Computed values

When Y7Pt2Bi2 (Imm2) is calculated with r²SCAN, the E_above_hull is 56 meV atom⁻¹, the cohesive energy E_c is 5.00 eV per atom, the density of states at the Fermi level is 0.73 per eV per atom, the band-structure Sommerfeld coefficient γ_band is 18.9 mJ/(mol K²), the ρ_calc is 7.65 g/cc and the energy of formation including the spin-orbit interaction is -0.915 eV per atom.
We ran r²SCAN on PbNb2F11 (Ibam) and found that its E_above_hull is 35 meV atom⁻¹, its cohesive energy E_c is 4.96 eV per atom, its density of states at the Fermi level is 0.10 per eV per atom, its band-structure Sommerfeld coefficient γ_band is 3.4 mJ/(mol K²), its ρ_calc is 4.54 g/cc and its energy of formation including the spin-orbit interaction is -3.122 eV per atom.
When Tb2Cr2C3 (C2/m) is calculated with r²SCAN, the E_above_hull is 0.0 meV atom⁻¹, the density of states at the Fermi level is 0.43 per eV per atom, the band-structure Sommerfeld coefficient γ_band is 7.14 mJ/(mol K²), the ρ_calc is 8.01 g/cc and the total magnetic moment without the 4f contribution is 0.00 μB per formula unit.
We ran r²SCAN+rVV10 on amorphous Ta58Pb36Nb6 oxide (remark: a learned potential made the glass) and found that its vibrational entropy at 300 K is 2.96 k_B per atom and its ZPVE is 63.2 meV atom⁻¹.
When Ti4NbCo (P4/mmm) (+4.5% shear strain between [001] and [100]) is calculated with PBEsol+DMFT, the Sommerfeld parameter γ is 20.832 mJ/(mol K²).
When BaPtAg2In4 (#166) is calculated with r²SCAN, the E_above_hull is 118 meV atom⁻¹, the cohesive energy E_c is 3.25 eV per atom, the density of states at the Fermi level is 0.38 per eV per atom, the band-structure Sommerfeld coefficient γ_band is 7.12 mJ/(mol K²), the ρ_calc is 8.48 g/cc and the energy of formation including the spin-orbit interaction is -0.357 eV per atom.
We ran PBEsol+DMFT on NiCo3 (#221) and found that its Sommerfeld parameter γ is 79.96 mJ/(mol K²).
We ran PBEsol+DMFT on Mg2Sc2Co (#139) and found that its Sommerfeld parameter γ is 14.175 mJ/(mol K²).
We ran r²SCAN on AgZn3Ga4 (#12) and found that its E_above_hull is 104 meV atom⁻¹, its cohesive energy E_c is 2.25 eV per atom, its density of states at the Fermi level is 0.28 per eV per atom, its band-structure Sommerfeld coefficient γ_band is 5.28 mJ/(mol K²) and its ρ_calc is 7.23 g/cc.
We ran r²SCAN on Sc5Cr2C7 (#65) and found that its E_above_hull is 19 meV atom⁻¹, its cohesive energy E_c is 6.25 eV per atom, its density of states at the Fermi level is 0.21 per eV per atom, its band-structure Sommerfeld coefficient γ_band is 6.9 mJ/(mol K²) and its ρ_calc is 4.17 g/cc.
We ran r²SCAN on La6Pb2C (#225) and found that its E_above_hull is 14 meV atom⁻¹, its cohesive energy E_c is 4.63 eV per atom, its density of states at the Fermi level is 0.66 per eV per atom, its band-structure Sommerfeld coefficient γ_band is 14.13 mJ/(mol K²), its ρ_calc is 7.59 g/cc and its energy of formation including the spin-orbit interaction is -0.540 eV per atom.
When Ba2AlH7 (#15) is calculated with r²SCAN, the S_vib at 50 K is 20 J/(mol K), the S_vib at 100 K is 52 J/(mol K), the S_vib at 200 K is 101 J/(mol K), the S_vib at 298 K is 141 J/(mol K), the S_vib at 600 K is 249 J/(mol K) and the S_vib at 1000 K is 355 J/(mol K).
When TlSbO4 (#14) (element: Tl) is calculated with r²SCAN, harmonic, at constant volume, the lattice specific heat at 298 K in the harmonic approximation (r2SCAN) is 115.2 J/(mol K).
We ran r²SCAN on Zr2Co5GaB2 (#127) and found that its E_above_hull is 33 meV atom⁻¹, its cohesive energy E_c is 5.48 eV per atom, its density of states at the Fermi level is 0.36 per eV per atom, its band-structure Sommerfeld coefficient γ_band is 8.5 mJ/(mol K²) and its ρ_calc is 8.22 g/cc.
We ran PBEsol+DMFT on Sr3MnN3 (#176) ((0001) biaxial strain, ε_∥ = +1%, ε_⊥ = 0) and found that its Sommerfeld parameter γ is 48.251 mJ/(mol K²).
When Hf3WAl8 (R3m) is calculated with r²SCAN, the E_above_hull is 92 meV atom⁻¹, the cohesive energy E_c is 4.99 eV per atom, the density of states at the Fermi level is 0.38 per eV per atom, the band-structure Sommerfeld coefficient γ_band is 10.7 mJ/(mol K²), the ρ_calc is 7.89 g/cc and the energy of formation including the spin-orbit interaction is -0.335 eV per atom.